Simulation summary

## InSnO3 (space group P-31m)
GGA-PBEsol results
unit cell volume: 170.4 Å³
number of formula units Z: 2
volume per atom: 17.04 Å³

## K2SICl3Br2 (space group Fmm2)
MACE-MPA-0+D3(BJ) (machine-learned potential) results
volume of the conventional unit cell (Z = 4): 1082 Å³
volume per atom: 30.07 Å³

## TiVCrB2 (space group P4_2/mnm)
r²SCAN results
conventional cell volume (20 atoms): 199.2 Å³

## SnS (space group P6_3mc)
MACE-MPA-0 (machine-learned potential) results
remark: doubtful
unit cell volume: 122.7 Å³
number of atoms in the cell: 4

## Ag2HgSiSe4 (space group Pmn21)
GGA-PBEsol results
volume of the conventional unit cell (Z = 2): 400.3 Å³
volume per atom: 25.02 Å³

## Pd2As (space group Cmc2_1)
r²SCAN results
unit cell volume (Z = 8): 377.4 Å³

## CsMnMoCl6 (space group F-43m)
GGA-PBE results
conventional cell volume (36 atoms): 1011 Å³

## Nb3Cr (space group Immm)
HSE results
unit cell volume (8 atoms): 130.1 Å³